Simulation summary

CaPb<sub>3</sub>S<sub>4</sub> in Cmmm
functional: HSE
theoretical band gap: 1.02 eV

Co<sub>3</sub>SiTe<sub>4</sub> in I-42m
functional: PET-OMat-S (machine-learned potential)
remark: without LO-TO splitting
top optical phonon: 300 cm⁻¹